Simulation summary

We ran r2SCAN+rVV10 on Fd-3m ZnGa2O4(100) on Pnma CuSbS2(001) and found that its work of separation is 1.24 J/m², its shortest distance across is 2.04 Å and its interface dipole is 1.26 eV.

When orthorhombic CdP₂(100) covered by hexagonal AlN(101̄0), fit 2 is calculated with r2SCAN+rVV10, the work of separation is 1.35 J/m², the shortest distance across is 2.23 Å and the interface dipole is -0.137 eV.

When R-3m CaGa2As2(10-14) on Fm-3m AgCl(100) is calculated with r2SCAN+rVV10, the work of separation is 0.91 J/m², the shortest distance across is 2.56 Å and the interface dipole is -0.39 eV.

When Fm-3m ErSb(100) on Pm-3m RuAl(110) is calculated with r2SCAN+rVV10, the work of separation is 2.52 J/m², the shortest distance across is 2.59 Å and the contact potential is -0.75 eV.

We ran r2SCAN+rVV10 on Im-3m Fe(100) on I4/mcm Hf2Si(001) and found that its work of separation is 4.56 J/m², its shortest distance across is 2.38 Å and its contact potential is -0.63 eV.

We ran r2SCAN+rVV10 on orthorhombic YF₃(010) covered by orthorhombic Pd₂B(010), fit 2 (remark: this method failed a lab check: work of separation) and found that its work of separation is 0.429 J/m².

We ran r2SCAN+rVV10 on monoclinic In₂Ge₂O₇(110) covered by cubic K₂SiF₆(111) and found that its work of separation is 0.383 J/m², its shortest distance across is 2.51 Å and its interface dipole is -1.47 eV.

When cubic SrTiO₃(110) covered by tetragonal Ga₂Te₅(101) is calculated with r2SCAN+rVV10, the work of separation is 0.78 J/m², the shortest distance across is 1.88 Å and the interface dipole is 0.84 eV.